DFT results

[r²SCAN] Ca2LaAu2 in P4/mbm, (101) surface, 7.6 Å film: E_vac − EF = 2.9 eV
[GGA-PBEsol] Ga2Pd3Mg3 (110) in Cmcm, no. 63, thickness t = 7.7 Å: E_vac − EF = 3.9 eV
[r²SCAN] BaRhIn3 in Cmmm, (110) surface, ending in half a plane of In over In and Ba: E_vac − EF = 3.8 eV
[r2SCAN+D3(BJ)-ATM] GaAgSc (100) in Immm, no. 71, thickness t = 4.5 Å: E_vac − EF = 4.2 eV
[r²SCAN] Cu2PrGe2 (102) in I4/mmm, no. 139: E_vac − EF = 3.5 eV
[r2SCAN+rVV10] 1T-vanadium(IV) sulfide (0001) in P-3m1, no. 164: E_vac − EF = 5.8 eV
[r²SCAN] A15 BiNb3 (100), top layer Nb, then Nb2Bi: E_vac − EF = 3.6 eV
[r²SCAN] UFe8Al4 in I4/mmm, (100) surface, ending in UFe2Al2 over Al: E_vac − EF = 3.9 eV